With rev-vdW-DF2, we obtain for LaNbSi (No. 129) a cell volume V (Z = 2) of 135.7 Å³ and a volume per atom of 22.61 Å³.